Calculated properties

Within r2SCAN+rVV10 shifted to the HSE06 gap, VK2P2S7 (C2/m) is found to have a refractive index at 589 nm for light polarized at 19° to a of 2.14, a n (E ∥ b, λ = 589 nm) of 2.41 and a principal refractive index at 589 nm (axis inclined 39° to c) of 2.58. Within r2SCAN+rVV10 shifted to the HSE06 gap, the thallium promethium terbium selenide Tl2PmTbSe4 (P2/m) is found to have a n (E ∥ b, λ = 589 nm) of 2.97, a na(589 nm) of 2.97 and a RI (λ = 589 nm, ⊥ ab plane) of 3.05. Within r2SCAN+rVV10 shifted to the HSE06 gap, LiHgI (Cmcm) is found to have a na(589 nm) of 2.02, a n (E ∥ b, λ = 589 nm) of 2.30 and a n (E ∥ c, λ = 589 nm) of 2.67. Within r2SCAN+U shifted to the HSE06 gap, the barium manganese ruthenium oxide Ba2MnRuO6 (C2/m) is found to have a n (E ∥ b, λ = 589 nm) of 2.40, a na(589 nm) of 2.60 and a RI (λ = 589 nm, ⊥ ab plane) of 3.05. the silver scandium fluoride Ag5Sc2F12 (C2/m) was studied in r2SCAN shifted to the HSE06 gap, where its n (E ∥ b, λ = 589 nm) equals 1.82, its refractive index at 589 nm for light polarized at 9° to a equals 1.67 and its refractive index n for 589 nm light polarised almost normal to the a–b plane equals 2.00. Within r2SCAN shifted to the HSE06 gap, the zinc indium fluoride ZnInF4 (P1) is found to have a principal refractive index at 589 nm (axis inclined 25° to c) of 1.72, a refractive index at 589 nm for light polarized at 42° to a of 1.75 and a 589 nm refractive index along an indicatrix axis inclined at 46° to b of 1.95. Within r2SCAN+rVV10 shifted to the HSE06 gap, the rubidium potassium thallium iodide Rb2KTlI4 (P2/m) is found to have a refractive index at 589 nm normal to the bc plane of 1.91, a n (E ∥ c, λ = 589 nm) of 1.92 and a n (E ∥ b, λ = 589 nm) of 1.92. N2TeSe2 (C2/m) was studied in r2SCAN+rVV10 shifted to the HSE06 gap, where its RI (λ = 589 nm, ⊥ ab plane) equals 3.45, its n (E ∥ b, λ = 589 nm) equals 5.16 and its na(589 nm) equals 5.16. Within r2SCAN shifted to the HSE06 gap, CaPaO2N (I4/mcm) is found to have a real part of the refractive index at 589 nm with the electric field perpendicular to c of 2.12 and a n (E ∥ c, λ = 589 nm) of 2.44. Within r2SCAN+U+rVV10 shifted to the HSE06 gap, CrBF4Cl (C2/m) is found to have a n (E ∥ b, λ = 589 nm) of 1.46, a principal refractive index at 589 nm (axis inclined 6° to c) of 1.54 and a refractive index (589 nm, nearly ⊥ bc plane) of 1.55. Within r2SCAN shifted to the HSE06 gap, the cesium ruthenium fluoride CsRuF5 (C2/c) is found to have a n (E ∥ b, λ = 589 nm) of 1.64, a refractive index at 589 nm normal to the bc plane of 1.65 and a n (E ∥ c, λ = 589 nm) of 1.88. Within r2SCAN+rVV10 shifted to the HSE06 gap, the potassium promethium terbium selenide K3Pm2TbSe6 (C2/m) is found to have a RI (λ = 589 nm, ⊥ ab plane) of 2.32, a n (E ∥ b, λ = 589 nm) of 2.51 and a na(589 nm) of 2.51. DyAg5F8 (I-4) was studied in r2SCAN shifted to the HSE06 gap, where its real part of the refractive index at 589 nm with the electric field perpendicular to c equals 1.83 and its n (E ∥ c, λ = 589 nm) equals 1.82. the actinium iridium oxide Ac2IrO6 (P21/c) was studied in r2SCAN shifted to the HSE06 gap, where its principal refractive index at 589 nm (axis inclined 26° to c) equals 2.64, its n (E ∥ b, λ = 589 nm) equals 2.84 and its refractive index at 589 nm for light polarized at 59° to a equals 3.08. Ag6SbAsS6 (R3) was studied in r2SCAN shifted to the HSE06 gap, where its real part of the refractive index at 589 nm with the electric field perpendicular to c equals 3.09 and its n (E ∥ c, λ = 589 nm) equals 2.87. Within r2SCAN shifted to the HSE06 gap, RbLiSiH6 (P312) is found to have a real part of the refractive index at 589 nm with the electric field perpendicular to c of 1.74 and a n (E ∥ c, λ = 589 nm) of 1.72. the cesium zirconium oxide Cs4ZrO4 (P21/c) was studied in r2SCAN+rVV10 shifted to the HSE06 gap, where its refractive index at 589 nm for light polarized at 19° to a equals 1.81, its n (E ∥ b, λ = 589 nm) equals 1.83 and its principal refractive index at 589 nm (axis inclined 42° to c) equals 1.83. CaHfO3 (R-3c) was studied in r2SCAN shifted to the HSE06 gap, where its real part of the refractive index at 589 nm with the electric field perpendicular to c equals 2.00 and its n (E ∥ c, λ = 589 nm) equals 1.96. Within r2SCAN+rVV10 shifted to the HSE06 gap, SrTeS3 (P212121) is found to have a na(589 nm) of 3.08, a n (E ∥ b, λ = 589 nm) of 3.01 and a n (E ∥ c, λ = 589 nm) of 3.03. the sodium manganese chromium fluoride NaMn2CrF8 (Cmmm) was studied in r2SCAN+U shifted to the HSE06 gap, where its na(589 nm) equals 1.55, its n (E ∥ b, λ = 589 nm) equals 1.52 and its n (E ∥ c, λ = 589 nm) equals 1.54. Within r2SCAN shifted to the HSE06 gap, CeBaGeO5 (C2/c) is found to have a refractive index at 589 nm for light polarized at 11° to a of 1.87, a n (E ∥ b, λ = 589 nm) of 1.91 and a principal refractive index at 589 nm (axis inclined 11° to c) of 1.97. CaCr2S4 (Imma) was studied in r2SCAN shifted to the HSE06 gap, where its na(589 nm) equals 3.15, its n (E ∥ b, λ = 589 nm) equals 3.14 and its n (E ∥ c, λ = 589 nm) equals 3.06. PbLiPO4 (Pna21) was studied in r2SCAN shifted to the HSE06 gap, where its na(589 nm) equals 1.86, its n (E ∥ b, λ = 589 nm) equals 1.87 and its n (E ∥ c, λ = 589 nm) equals 1.87. SbF3 (P4/nmm) was studied in r2SCAN+rVV10 shifted to the HSE06 gap, where its real part of the refractive index at 589 nm with the electric field perpendicular to c equals 1.67 and its n (E ∥ c, λ = 589 nm) equals 1.51. Measurements on SbF3 (Ama2) find a refractive index of 1.667 (at 589 nm, greatest principal value) and a refractive index of 1.62 (at 589 nm, middle principal value). Within r2SCAN+rVV10 shifted to the HSE06 gap, UTl2Se2S2 (Immm) is found to have a na(589 nm) of 3.45, a n (E ∥ b, λ = 589 nm) of 3.27 and a n (E ∥ c, λ = 589 nm) of 3.27. Within r2SCAN+rVV10 shifted to the HSE06 gap, Er2Te5O13 (P-1) is found to have a principal refractive index at 589 nm (axis inclined 41° to c) of 2.12, a 589 nm refractive index along an indicatrix axis inclined at 18° to b of 2.14 and a refractive index at 589 nm for light polarized at 38° to a of 2.18. Within r2SCAN shifted to the HSE06 gap, CaLaON (P4/mmm) is found to have a real part of the refractive index at 589 nm with the electric field perpendicular to c of 2.57 and a n (E ∥ c, λ = 589 nm) of 2.24. MgCeTeO6 (P-31c) was studied in r2SCAN shifted to the HSE06 gap, where its real part of the refractive index at 589 nm with the electric field perpendicular to c equals 2.08 and its n (E ∥ c, λ = 589 nm) equals 2.11. the sodium copper carbide NaCuC2 (P4/mmm) was studied in r2SCAN shifted to the HSE06 gap, where its real part of the refractive index at 589 nm with the electric field perpendicular to c equals 1.93 and its n (E ∥ c, λ = 589 nm) equals 2.84. Within r2SCAN shifted to the HSE06 gap, NaSbP2S6 (P21) is found to have a n (E ∥ b, λ = 589 nm) of 2.55, a refractive index at 589 nm for light polarized at 27° to a of 2.57 and a principal refractive index at 589 nm (axis inclined 30° to c) of 2.76. Sr2H2S (P-3m1) was studied in r2SCAN shifted to the HSE06 gap, where its real part of the refractive index at 589 nm with the electric field perpendicular to c equals 1.98 and its n (E ∥ c, λ = 589 nm) equals 2.01. the manganese platinum titanium oxide MnPtTiO6 (P-31c) was studied in r2SCAN+U shifted to the HSE06 gap, where its real part of the refractive index at 589 nm with the electric field perpendicular to c equals 3.31 and its n (E ∥ c, λ = 589 nm) equals 3.39.